DFT results

## Ba$_{2}$Mn$_{2}$CuAlP$_{4}$ (No. 115), transition: Curie
r²SCAN results
magnetic disordering energy: 214 meV per spin
retention of local moment size upon spin disordering: 101 %
P(spin-disordered) − P(spin-ordered): 0.6 GPa